At the PBEsol level, ordered Mg0.5Hg0.5SiAs2 in I-4 shows a cell volume of 377.8 Å³, a number of atoms in the cell of 16 and a volume per atom of 23.61 Å³.